With PBEsol, we obtain for PbTiO₃ in P2₁/m, #11 a conventional cell volume of 151.8 Å³ and a number of formula units Z of 2. With r2SCAN+U, we obtain for Ni2ZrO5 in P-1 a conventional cell volume (Z = 2) of 190.6 Å³. With Stillinger-Weber (force field), we obtain for Cd₆SSe₅ in P31m, #157 a conventional cell volume of 326.2 Å³ and a number of formula units Z of 1. Calculations on Al₆N₂P₃As in Cm, #8 with PET-OMat-S (machine-learned potential) yield a conventional cell volume (Z = 2) of 410.7 Å³ and a volume per atom of 17.11 Å³. Calculations on ordered ZnSe₀.₅S₀.₅ in P4̄m2, #115 with HSE06 yield a conventional cell volume (4 atoms) of 86.04 Å³. Calculations on Ti₂NbSn in Fm3̄m, #225 with r²SCAN yield a conventional cell volume of 285.3 Å³, a number of atoms in the cell of 16 and a volume per atom of 17.83 Å³. Calculations on PtSeTe in Cm, #8 with PBEsol yield a conventional cell volume of 399.1 Å³, a number of formula units Z of 6 and a volume per atom of 22.17 Å³. Calculations on Pb₃Zn₂Se₅ in C2/m, #12 with PBEsol yield a conventional cell volume of 531.8 Å³ and a number of formula units Z of 2. With PET-OMat-S (machine-learned potential), we obtain for AgP2 in P21/c a conventional cell volume of 230.3 Å³ and a number of formula units Z of 4. Calculations on YLuAgO₂ in I4mm, #107 with optPBE-vdW yield a conventional cell volume (Z = 2) of 179.6 Å³. Calculations on ScTaC₂ in R3̄m, #166 with LDA yield a conventional cell volume (hexagonal axes, Z = 3) of 135.1 Å³. With r²SCAN, we obtain for ZrCoIr in Imma, #74 a conventional cell volume (Z = 4) of 186.0 Å³.